{"formula": "Sr2Ga2SiO7", "sg": "No. 4", "xc": "r2SCAN", "n for E ∥ (θ = 83° from z, φ = 0° from x)": 1.720, "nb": 1.730, "n for E ∥ (θ = 7° from z, φ = 180° from x)": 1.730}